Q: What does r²SCAN give for BaPdLiZn (space group #160)?
A: The unit cell volume (hexagonal axes, 12 atoms) is 293.6 Å³ and the volume per atom is 24.47 Å³.